Calculations on free carriers (electrons) in RbH$_2$PO$_4$·H$_2$O (P2$_1$/c) with r2SCAN + spin-orbit coupling yield a Seebeck coefficient at 900 K (doping 1e+18 per cm³) of -549 μV/K, a Seebeck coefficient at 900 K (doping 1e+19 per cm³) of -352 μV/K and a Seebeck coefficient at 900 K (doping 1e+20 per cm³) of -168 μV/K.
Calculations on C15H18N4O2 (P-1) with r2SCAN+rVV10 yield an electron density of states mass of 7.3 m_e, an effective density of conduction states at 300 K of 4.9e+20 per cm³, a distance to the next conduction band of 0.04 eV, a hole density of states mass of 12 m_e, an effective density of valence states at 300 K of 1.1e+21 per cm³ and a distance to the next valence band of 0.10 eV.
Calculations on AuLa$_3$S$_6$ (P$\bar{1}$) with DFT-r2SCAN yield a volume of 26.0 Å³/atom.
Calculations on tetragonal InTlTe$_2$ with r2SCAN + spin-orbit coupling (remark: The undoped crystal's own electrons and holes change the coefficient by 10 μV/K or more up to 10¹⁸ per cm³ at 600 K and up to 10¹⁹ at 900 K, and the second set's often at heavier doping and lower temperature too. Those values hang on the gap, and on giving electrons and holes the same relaxation time. r2SCAN usually makes a gap too narrow. HSE06 gives these bands a gap of 0.84 eV) yield a undoped Seebeck coefficient with scattering by density of states (300 K) of -404 μV/K, a undoped Seebeck coefficient with scattering by density of states (600 K) of -75 μV/K and a undoped Seebeck coefficient with scattering by density of states (900 K) of -10 μV/K.
With DFT-r2SCAN, we obtain for MgPtCm$_2$O$_6$ (P2$_1$/c) a hole mass (normal to the bc plane) of 3.0 m_e, a hole mass (along b) of 3.5 m_e and a hole mass (along c) of 4.6 m_e.
With DFT-r2SCAN, we obtain for amorphous Fe61B34Cr5 (remark: a learned potential made the glass) a density of 6.986 g/cm³, a mean coordination of 11.825, a mean bond length of 2.388 Å and a formation energy of -0.015 eV/atom.
With vdW-DF2, we obtain for SnZrSe$_4$ (Imm2) a formation energy of -0.82 eV/atom.
With DFT-r2SCAN, we obtain for double hexagonal close-packed Ce (P63/mmc) a colour CIELAB (L*) of 88, a colour CIELAB (a*) of -1, a colour CIELAB (b*) of 1 and a colour CIELAB (C*) of 1.